Simulation summary

Compound & Theory & Breakdown voltage [V] & Field at which holes ionise 10⁴ times per cm [MV/cm] \\
\hline
0.92 µm of Ga4AsP3, doped to 1e15 cm⁻³ & VASP (PBE) & 36.8 & 0.373 \\